Simulation summary

Task: estimate the r2SCAN result for Ni2PdSi4 (space group Cm).
Answer: conventional cell volume 191.9 Å³ and number of atoms in the cell 14

Task: estimate the PET-OMAD-S (machine-learned potential) result for tetragonal TiWGe (space group P4/nmm, no. 129).
Answer: conventional cell volume 90.30 Å³ and number of atoms in the cell 6

Q: What does r2SCAN give for tetragonal Ni₂W₂Si₃Ge (space group P4mm, no. 99)?
A: The conventional cell volume is 103.7 Å³ and the number of formula units Z is 1.

Q: What does r2SCAN give for tetragonal Ta₄NbGe₃ (space group I4/mcm, no. 140)?
A: The conventional cell volume is 527.4 Å³ and the number of atoms in the cell is 32.

Q: What does r2SCAN give for orthorhombic BaZnGeSe₄ (space group Ama2, no. 40)?
A: The conventional cell volume is 821.2 Å³ and the number of formula units Z is 4.

Task: estimate the PBE result for rhombohedral In₂Ga₃PSb₄ (space group R3m, no. 160).
Answer: conventional cell volume (hexagonal axes) 920.5 Å³ and number of formula units Z 3

Q: What does PBEsol give for paratellurite (TeO₂)?
A: The conventional cell volume (12 atoms) is 173.1 Å³.

Task: estimate the r2SCAN result for tetragonal MgZnSi₂As₄ (space group I4̄, no. 82).
Answer: conventional cell volume 358.7 Å³ and number of formula units Z 2

Q: What does HSE06 give for tetragonal CuFe₂GaTe₄ (space group I4̄2m, no. 121)?
A: The conventional cell volume (Z = 2) is 458.2 Å³.

Q: What does r2SCAN give for Sr4Ti3O10 (space group I4/mmm)?
A: The conventional cell volume (Z = 2) is 429.1 Å³ and the volume per atom is 12.62 Å³.

Q: What does HSE06 give for Nb4Ru5Pt (space group C2/m)?
A: The conventional cell volume (Z = 2) is 306.1 Å³ and the volume per atom is 15.31 Å³.

Task: estimate the r2SCAN result for trigonal MgIrH₃ (space group P3̄m1, no. 164).
Answer: conventional cell volume (Z = 2) 95.00 Å³

Task: estimate the r2SCAN result for monoclinic V₅Si₃ (space group C2/m, no. 12).
Answer: conventional cell volume (32 atoms) 417.9 Å³

Task: estimate the RPBE result for HfWSe8 (space group P422).
Answer: conventional cell volume (10 atoms) 243.0 Å³

Task: estimate the r²SCAN+rVV10 result for tetragonal ZrCoGa₅ (space group P4/mmm, no. 123).
Answer: conventional cell volume (Z = 1) 109.6 Å³ and volume per atom 15.66 Å³

Q: What does r²SCAN+U give for rhombohedral Mn₂O₃ (space group R3̄, no. 148)?
A: The conventional cell volume (hexagonal axes) is 2405 Å³, the number of atoms in the cell is 240 and the volume per atom is 10.02 Å³.

Task: estimate the rev-vdW-DF2 result for cubic NbTe₂ (space group Pa3̄, no. 205).
Answer: conventional cell volume 324.3 Å³, number of atoms in the cell 12 and volume per atom 27.03 Å³

Task: estimate the rVV10 result for orthorhombic TiCrO₂Br₂ (space group Pmm2, no. 25).
Answer: conventional cell volume 110.1 Å³ and number of formula units Z 1

Q: What does vdW-DF3-opt2 give for Hg2MgSeTe2 (space group P3m1)?
A: The conventional cell volume (6 atoms) is 196.6 Å³.

Task: estimate the PBEsol result for rhombohedral Mg₂Hg₃S₄Se (space group R3m, no. 160).
Answer: conventional cell volume (hexagonal axes) 746.0 Å³ and number of atoms in the cell 30

Q: What does PBEsol give for tetragonal K₂TeBrCl₅ (space group I4mm, no. 107)?
A: The conventional cell volume (Z = 2) is 521.1 Å³.

Q: What does PBEsol give for tetragonal TiAgAl₅ (space group P4/mmm, no. 123)?
A: The conventional cell volume (7 atoms) is 117.7 Å³ and the volume per atom is 16.81 Å³.

Q: What does PET-MAD-S 1.6 (machine-learned potential) give for rhombohedral ZnGeAs₂ (space group R3m, no. 160)?
A: The conventional cell volume (hexagonal axes) is 273.8 Å³ and the number of formula units Z is 3.

Task: estimate the PBEsol result for orthorhombic BaSrGa₂Cl₁₀ (space group Imm2, no. 44).
Answer: conventional cell volume (28 atoms) 713.7 Å³